Simulation summary

crystal, space group, theory, result
orthorhombic Ta3NbMn4, No. 47, r2SCAN, elastic constant (C11) 493 GPa; elastic constant (C12) 127 GPa; elastic constant (C13) 127 GPa; elastic constant (C22) 404 GPa; elastic constant (C23) 215 GPa; elastic constant (C33) 403 GPa
Sr3As4, Fdd2, r2SCAN+rVV10, elastic constant (C44) 26.4 GPa; elastic constant (C55) 21.9 GPa; elastic constant (C66) 29.7 GPa
orthorhombic Ir4CuB3, No. 47, r2SCAN, elastic constant (C11) 582 GPa; elastic constant (C12) 166 GPa; elastic constant (C13) 183 GPa; elastic constant (C22) 522 GPa; elastic constant (C23) 197 GPa; elastic constant (C33) 375 GPa
orthorhombic FePt2, No. 63, r2SCAN, elastic constant (C11) 313 GPa; elastic constant (C13) 196 GPa; elastic constant (C22) 311 GPa; elastic constant (C23) 184 GPa; elastic constant (C33) 299 GPa
monoclinic NiAl2TeO6, No. 15, r2SCAN+U, elastic constant (C11) 201 GPa; elastic constant (C12) 103 GPa; elastic constant (C13) 79.7 GPa; elastic constant (C22) 163 GPa; elastic constant (C23) 64.2 GPa; elastic constant (C33) 256 GPa
BaPd2GeSe4, I-42m, r2SCAN+rVV10, elastic constant (C11) 113 GPa; elastic constant (C12) 77.6 GPa; elastic constant (C13) 39.8 GPa; elastic constant (C33) 62.2 GPa; elastic constant (C44) 14.4 GPa; elastic constant (C66) 45.2 GPa
monoclinic Pb2TeO5, No. 15, r2SCAN, elastic constant (C46) 0.3 GPa
tetragonal Ba8Sb5S, No. 82, r2SCAN+rVV10, elastic constant (C11) 64.5 GPa; elastic constant (C12) 16.5 GPa; elastic constant (C13) 14.0 GPa; elastic constant (C33) 54.1 GPa; elastic constant (C44) 10.9 GPa; elastic constant (C66) 15.5 GPa
pyrostilpnite (Ag3SbS3), -, r2SCAN, elastic constant (C44) 11.9 GPa; elastic constant (C55) 14.2 GPa; elastic constant (C66) 10.0 GPa; elastic constant (C15) 0.3 GPa; elastic constant (C25) 0.9 GPa; elastic constant (C35) -1.0 GPa
Mn3Se2S2, P-1, r2SCAN, elastic constant (C24) 5.6 GPa; elastic constant (C25) 2.2 GPa; elastic constant (C26) -7.5 GPa; elastic constant (C34) -6.8 GPa; elastic constant (C35) 6.1 GPa; elastic constant (C36) -8.1 GPa
monoclinic Sr2Al2Si, No. 12, r2SCAN, elastic constant (C11) 72.1 GPa; elastic constant (C12) 24.3 GPa; elastic constant (C13) 27.0 GPa; elastic constant (C22) 91.0 GPa; elastic constant (C23) 24.7 GPa; elastic constant (C33) 86.0 GPa
orthorhombic Ni5Si, No. 65, r2SCAN, elastic constant (C11) 314 GPa; elastic constant (C12) 190 GPa; elastic constant (C13) 180 GPa; elastic constant (C22) 299 GPa; elastic constant (C23) 194 GPa; elastic constant (C33) 308 GPa
triclinic C8H8Cl2O4S, No. 2, r2SCAN+rVV10, elastic constant (C24) -8.4 GPa; elastic constant (C25) -0.6 GPa; elastic constant (C26) -2.2 GPa; elastic constant (C34) -3.5 GPa; elastic constant (C35) -1.2 GPa; elastic constant (C36) 0.2 GPa
tetragonal AgCuIn2Te4, No. 121, r2SCAN+rVV10, elastic constant (C11) 62.8 GPa; elastic constant (C12) 42.2 GPa; elastic constant (C13) 41.6 GPa; elastic constant (C33) 62.3 GPa; elastic constant (C44) 24.3 GPa; elastic constant (C66) 24.4 GPa
triclinic Al2Ti7O15, No. 2, r2SCAN+U, elastic constant (C11) 351 GPa; elastic constant (C12) 163 GPa; elastic constant (C13) 131 GPa; elastic constant (C22) 352 GPa; elastic constant (C23) 117 GPa; elastic constant (C33) 385 GPa
triclinic C26H14Cl2N2O4, No. 2, r2SCAN+rVV10, elastic constant (C11) 16.1 GPa; elastic constant (C12) 9.8 GPa; elastic constant (C13) 5.8 GPa; elastic constant (C22) 16.4 GPa; elastic constant (C23) 15.1 GPa; elastic constant (C33) 244 GPa